Compound & Theory & Si 2p shift of the right atom [eV] \\
\hline
Cl–Si(O)–Si–NH2 dimers at +0.72% strain & Quantum ESPRESSO (PBE, equivalent core) & 0.45 \\